Crystal  Symmetry  Functional  Harmonic phonon heat capacity at 298 K calculated with a machine-learned potential [J/(mol K)]
Ba10(O2)(PO4)6  P-3  a learned potential, harmonic, at constant volume, without any electrons' part, on a structure that the potential relaxed and DFT didn't  756
Ag2CdSnSeS3  Cm  a learned potential, harmonic, at constant volume, without any electrons' part, on a structure that the potential relaxed and DFT didn't  185.6
LiGdHfO4  Pnnm  PET-OMat, harmonic, at constant volume, on a structure that the potential relaxed and DFT didn't  137.9
La3AlO6  Cmc21  a learned potential, harmonic, at constant volume, without any electrons' part, on a structure that the potential relaxed and DFT didn't  198